Computed values

r²SCAN gives tetragonal PaPt$_6$In (#123) an electrons per atom (filled shells, Pa 6d) of 3.3, a band centre from the Fermi level (filled shells, Pa 6d) of -4.62 eV, an electrons per atom (filled shells, Pa 5f) of 1.7, a band centre from the Fermi level (filled shells, Pa 5f) of -3.08 eV, an electrons per atom (filled shells, Pt 5d) of 8.9 and a band centre from the Fermi level (filled shells, Pt 5d) of -3.70 eV.

r²SCAN predicts that Sr4ZnIn2 (R-3m) has an electrons per atom (filled shells, Zn 3d) of 10, a band centre from the Fermi level (filled shells, Zn 3d) of -7.09 eV, an electrons per atom (filled shells, In 5s) of 1.7, a band centre from the Fermi level (filled shells, In 5s) of -5.08 eV, an electrons per atom (filled shells, In 5p) of 3.5 and a band centre from the Fermi level (filled shells, In 5p) of -0.84 eV.

r2SCAN+U gives rhombohedral Li$_2$MgMnBr$_6$ (#146) an electrons per atom (filled shells, Mn 3d) of 5.2, a band centre from the valence band top (filled shells, Mn 3d) of -3.04 eV, an electrons per atom (filled shells, Br 4p) of 5.7 and a band centre from the valence band top (filled shells, Br 4p) of -1.62 eV.

r²SCAN predicts that V2CrRh (P4/mmm) has an electrons per atom (filled shells, V 3d) of 3.8, a band centre from the Fermi level (filled shells, V 3d) of -2.17 eV, an electrons per atom (filled shells, Cr 3d) of 5.2, a band centre from the Fermi level (filled shells, Cr 3d) of -2.07 eV, an electrons per atom (filled shells, Rh 4d) of 8.3 and a band centre from the Fermi level (filled shells, Rh 4d) of -3.63 eV.

r2SCAN+U gives monoclinic CaCuAs$_2$O$_7$ (#14) an electrons per atom (filled shells, Cu 3d) of 9.2, a band centre from the valence band top (filled shells, Cu 3d) of -2.87 eV, an electrons per atom (filled shells, As 4s) of 0.5, a band centre from the valence band top (filled shells, As 4s) of -8.75 eV, an electrons per atom (filled shells, As 4p) of 1.2 and a band centre from the valence band top (filled shells, As 4p) of -4.81 eV.

r2SCAN+rVV10 gives triclinic C$_{22}$H$_{16}$N$_2$O$_2$ (#2) an electrons per atom (filled shells, C 2p) of 2.7, a band centre from the valence band top (filled shells, C 2p) of -5.72 eV, an electrons per atom (filled shells, H 1s) of 0.6, a band centre from the valence band top (filled shells, H 1s) of -6.51 eV, an electrons per atom (filled shells, O 2p) of 4.7 and a band centre from the valence band top (filled shells, O 2p) of -3.78 eV.

r²SCAN gives tetragonal La$_2$RhPt$_3$Al$_4$ (#115) an electrons per atom (filled shells, La 5d) of 2.1, a band centre from the Fermi level (filled shells, La 5d) of -2.69 eV, an electrons per atom (filled shells, La 4f) of 0.2, a band centre from the Fermi level (filled shells, La 4f) of -2.16 eV, an electrons per atom (filled shells, Rh 4d) of 8.5 and a band centre from the Fermi level (filled shells, Rh 4d) of -2.74 eV.

r²SCAN gives monoclinic NaLiCeS$_3$ (#11) an electrons per atom (filled shells, Ce 5d) of 2.2, an electrons per atom (filled shells, Ce 4f) of 1.0, a band centre from the valence band top (filled shells, Ce 4f) of -0.73 eV, an electrons per atom (filled shells, S 3p) of 4.8 and a band centre from the valence band top (filled shells, S 3p) of -1.33 eV.

r2SCAN+rVV10 gives monoclinic Ta$_2$PtSe$_6$ (#12) an electrons per atom (filled shells, Pt 5d) of 8.7, a band centre from the Fermi level (filled shells, Pt 5d) of -3.34 eV, an electrons per atom (filled shells, Ta 5d) of 3.8, an electrons per atom (filled shells, Se 4p) of 4.3 and a band centre from the Fermi level (filled shells, Se 4p) of -3.42 eV.

r²SCAN predicts that Hf2Rh3Sn2 (R3m) has an electrons per atom (filled shells, Sn 5p) of 2.9 and a band centre from the Fermi level (filled shells, Sn 5p) of -3.80 eV.

r²SCAN predicts that monoclinic La$_6$Si$_{11}$ (#14) has an electrons per atom (filled shells, La 5d) of 2.3, a band centre from the Fermi level (filled shells, La 5d) of -2.62 eV, an electrons per atom (filled shells, La 4f) of 0.2, a band centre from the Fermi level (filled shells, La 4f) of -1.76 eV, an electrons per atom (filled shells, Si 3p) of 2.8 and a band centre from the Fermi level (filled shells, Si 3p) of -3.49 eV.

r2SCAN+rVV10 gives Sb8Se3S9 (P-1) an electrons per atom (filled shells, Sb 5s) of 1.9, a band centre from the valence band top (filled shells, Sb 5s) of -8.15 eV, an electrons per atom (filled shells, Sb 5p) of 2.4, an electrons per atom (filled shells, Se 4p) of 4.4, a band centre from the valence band top (filled shells, Se 4p) of -2.44 eV and an electrons per atom (filled shells, S 3p) of 4.6.

r²SCAN predicts that La6Fe2Zn (Immm) has an electrons per atom (filled shells, La 5d) of 2.4, a band centre from the Fermi level (filled shells, La 5d) of -1.27 eV, an electrons per atom (filled shells, La 4f) of 0.1, a band centre from the Fermi level (filled shells, La 4f) of -0.90 eV, an electrons per atom (filled shells, Fe 3d) of 6.7 and a band centre from the Fermi level (filled shells, Fe 3d) of -2.34 eV.

r²SCAN gives Y4Rh2Zn (P4/mmm) an electrons per atom (filled shells, Y 4d) of 2.1, a band centre from the Fermi level (filled shells, Y 4d) of -2.06 eV, an electrons per atom (filled shells, Rh 4d) of 8.4, a band centre from the Fermi level (filled shells, Rh 4d) of -2.59 eV, an electrons per atom (filled shells, Zn 3d) of 9.9 and a band centre from the Fermi level (filled shells, Zn 3d) of -7.55 eV.

r2SCAN+U+rVV10 gives monoclinic C$_6$H$_{18}$N$_2$O$_{10}$Te$_2$V$_2$ (#14) an electrons per atom (filled shells, C 2p) of 3.1, a band centre from the valence band top (filled shells, C 2p) of -5.03 eV, an electrons per atom (filled shells, O 2p) of 4.9, a band centre from the valence band top (filled shells, O 2p) of -2.19 eV, an electrons per atom (filled shells, Te 5s) of 1.4 and a band centre from the valence band top (filled shells, Te 5s) of -7.73 eV.

r2SCAN+rVV10 gives CsLaMnS3 (Cmcm) an electrons per atom (filled shells, Cs 5p) of 6.0, a band centre from the valence band top (filled shells, Cs 5p) of -7.89 eV, an electrons per atom (filled shells, La 5d) of 1.8, an electrons per atom (filled shells, La 4f) of 0.2, a band centre from the valence band top (filled shells, La 4f) of -1.30 eV and an electrons per atom (filled shells, Mn 3d) of 5.4.